Simulation summary

* ScFeGe (P-62m): PET-OMat, quasi-harmonic to first order, on a structure that the potential relaxed and DFT didn't direction-averaged linear CTE at 300 K (MLIP) 10.0 ×10⁻⁶ K⁻¹, average coefficient of linear thermal expansion between 300 and 1000 K from a machine-learned interatomic potential 10.6 ×10⁻⁶ K⁻¹, Grüneisen γ (300 K, ML potential) 1.24, MLIP-predicted isochoric thermal pressure coefficient at 300 K 2.98 MPa/K, lattice thermal expansion coefficient (1/a)(da/dT) at 300 K with an ML potential 9.7 ×10⁻⁶ K⁻¹, coefficient of thermal expansion in the b direction at 300 K calculated with a machine learning interatomic potential 9.7 ×10⁻⁶ K⁻¹